First-principles data

Within r²SCAN, wurtzite AlN is found to have a Psp of 135 μC/cm², an upper limit of the energy barrier to polarisation reversal of 119 meV atom⁻¹, a polar double-well depth (upper bound) of 112 meV atom⁻¹, an upper bound on the theoretical polarization switching field of 37.7 MV/cm and an energy of the nonpolar reference structure relative to the polar phase of 112 meV atom⁻¹. Experiment gives it a spontaneous polarisation of 5.5 μC/cm² (wurtzite, along c, magnitude, from stacking fault potential, uncertainty 0.032, electron holography).
YSiBO5 in P31 was studied in r²SCAN, where its Psp equals 4.2 μC/cm², its upper limit of the energy barrier to polarisation reversal equals 17.1 meV atom⁻¹, its polar double-well depth (upper bound) equals 17.1 meV atom⁻¹, its upper bound on the theoretical polarization switching field equals 104 MV/cm and its energy of the nonpolar reference structure relative to the polar phase equals 17.1 meV atom⁻¹.
ZnCrO5P in No. 15 was studied in r²SCAN+U, where its Psp equals 0.0 μC/cm².
MoNa3N3 in No. 9 was studied in r²SCAN, where its Psp equals 8.9 μC/cm², its upper limit of the energy barrier to polarisation reversal equals 10.8 meV atom⁻¹, its polar double-well depth (upper bound) equals 8.5 meV atom⁻¹, its upper bound on the theoretical polarization switching field equals 46.6 MV/cm and its energy of the nonpolar reference structure relative to the polar phase equals 8.5 meV atom⁻¹.
Within r²SCAN, HfMgSr2S5 in No. 36 is found to have a Psp of 34.5 μC/cm², an upper limit of the energy barrier to polarisation reversal of 36.2 meV atom⁻¹, a polar double-well depth (upper bound) of 33.2 meV atom⁻¹, an upper bound on the theoretical polarization switching field of 34.7 MV/cm and an energy of the nonpolar reference structure relative to the polar phase of 33.2 meV atom⁻¹.